Simulation summary

According to r2SCAN+U+rVV10, RbVCl3 in P6_3/mmc has an elastic constant (C11) of 43.5 GPa, an elastic constant (C12) of 14.4 GPa, an elastic constant (C13) of 9.8 GPa, an elastic constant (C33) of 53.4 GPa and an elastic constant (C44) of 1.1 GPa.